Computed values

[r2SCAN+rVV10] MnSiTe3 (R-3, no. 148): electronic DOS at the Fermi energy = 0.37 per eV per atom
[r2SCAN+rVV10] tetragonal Nb21S8(110)/orthorhombic Pd2B(101) junction: interfacial work of separation = 3.96 J/m2, minimum interfacial distance = 2.22 angstrom, junction contact potential = -1.49 eV